According to r²SCAN with spin-orbit coupling in second variation, Mn2Ir (I4/mmm) has a MCA constant K at the r²SCAN level of 6.95 MJ/m³, a magnetocrystalline anisotropy energy per magnetic atom (r2SCAN) of 0.919 meV and a r2SCAN orbital moment on the atom with the largest magnetic moment of 0.030 μB.